When Li3Ni4SbO8 (C2/m, #12) is calculated with r²SCAN+U, the cell volume V (32 atoms) is 299.8 Å³.
When tetragonal SrTiO3 (I4/mcm) is calculated with DFT-r2SCAN, the cell volume V (20 atoms) is 238.2 Å³.
When MgZn3O4 (Amm2, #38) is calculated with AM05, the cell volume V is 199.9 Å³, the number of formula units Z is 2 and the volume per atom is 12.50 Å³.
When Au12InSn2 (I4/m, #87) is calculated with PET-OMAD-S (machine-learned potential), the cell volume V (30 atoms) is 538.4 Å³.
When HfSn2S6 (P-31m, #162) is calculated with r²SCAN+rVV10, the cell volume V (9 atoms) is 208.7 Å³.
We ran PBE+D3(BJ) on ordered HfS1.5Te0.5 (P3m1, #156) (remark: doubtful) and found that its cell volume V is 140.6 Å³, its number of atoms in the cell is 6 and its volume per atom is 23.43 Å³.
When Hg3SeTe2 (P-3m1, #164) is calculated with DFT-PBEsol, the cell volume V (6 atoms) is 154.2 Å³.
When ordered Ta2.5Nb0.5Ru (I4/mmm, #139) is calculated with PET-OMAD-S (machine-learned potential), the cell volume V (16 atoms) is 263.9 Å³.
We ran DFT-HSE06 on RuAgBi2O6 (R3) (remark: doubtful) and found that its cell volume V (hexagonal axes) is 429.9 Å³ and its number of formula units Z is 3.
When Mg3Pt2Cu (P4/mmm, #123) is calculated with DFT-PBEsol, the cell volume V (Z = 1) is 91.53 Å³ and the volume per atom is 15.25 Å³.
When YSiB (Imma, #74) is calculated with DFT-r2SCAN, the cell volume V (Z = 4) is 180.1 Å³ and the volume per atom is 15.01 Å³.
We ran DFT-r2SCAN on ThCo2Sn2 (P4/nmm, #129) and found that its cell volume V (Z = 2) is 199.3 Å³ and its volume per atom is 19.93 Å³.
We ran DFT-r2SCAN on La4PSb2As (Cmmm, #65) and found that its cell volume V is 514.3 Å³ and its number of formula units Z is 2.
We ran DFT-PBEsol on Ba2TiSnO6 (Fm-3m, #225) and found that its cell volume V (Z = 4) is 532.0 Å³.
When AuCd3 (Pm-3m, #221) is calculated with DFT-PBEsol, the cell volume V (Z = 1) is 76.71 Å³ and the volume per atom is 19.18 Å³.
When CsCd4Sb3 (P4/mmm, #123) is calculated with DFT-r2SCAN, the cell volume V (Z = 1) is 262.2 Å³.
When Ca2CdSb2 (Cmc21, #36) is calculated with DFT-PBEsol, the cell volume V is 569.1 Å³ and the number of formula units Z is 4.
When Ta3MoGa2C2 (P3m1, #156) is calculated with DFT-r2SCAN, the cell volume V (Z = 1) is 111.6 Å³.
We ran DFT-PBEsol on KAl2Ga (F-43m, #216) and found that its cell volume V is 341.5 Å³, its number of atoms in the cell is 16 and its volume per atom is 21.35 Å³.
We ran DFT-PBEsol on AlPS4 (I-4) and found that its cell volume V (12 atoms) is 264.1 Å³.
We ran PET-MAD-S 1.6 (machine-learned potential) on CoNiSi4 (R-3m, #166) and found that its cell volume V (hexagonal axes) is 455.2 Å³ and its number of formula units Z is 6.
We ran vdW-DF on TaSi3Ge4 (P-43m) and found that its cell volume V is 197.2 Å³, its number of formula units Z is 1 and its volume per atom is 24.65 Å³.
We ran SevenNet-0+D3(BJ) (machine-learned potential) on Rb2AuCl (R-3m) (remark: doubtful: it relaxed to a cell whose proportions differ from the given one's by over 8%) and found that its cell volume V (hexagonal axes, Z = 3) is 467.0 Å³.
When Ta6NiGe2 (P-62m, #189) is calculated with DFT-r2SCAN, the cell volume V is 148.3 Å³ and the number of atoms in the cell is 9.
When Er4O4S3 (Amm2, #38) is calculated with r²SCAN+rVV10, the cell volume V is 353.8 Å³ and the number of atoms in the cell is 22.
We ran DFT-PBEsol on MgCdZn2Se4 (Cm, #8) and found that its cell volume V is 396.1 Å³ and its number of atoms in the cell is 16.
When Rb2K2Pb2SnSi (Amm2, #38) is calculated with DFT-r2SCAN, the cell volume V is 666.8 Å³ and the number of formula units Z is 2.
When AgCu (R-3m) is calculated with EAM (force field), the cell volume V (hexagonal axes, Z = 3) is 88.50 Å³.
We ran DFT-PBEsol on Y6In3PN2 (C2/m) and found that its cell volume V is 529.2 Å³, its number of atoms in the cell is 24 and its volume per atom is 22.05 Å³.
We ran DFT-PBEsol on Zr3Sb (I-4) and found that its cell volume V (32 atoms) is 716.8 Å³ and its volume per atom is 22.40 Å³.
We ran DFT-PBEsol on SrGeSb2O8 (C2/m) and found that its cell volume V is 341.6 Å³ and its number of formula units Z is 2.
When calcium silicon nitride (CaSiN2) (P3121, #152) is calculated with DFT-r2SCAN, the cell volume V (Z = 3) is 146.3 Å³.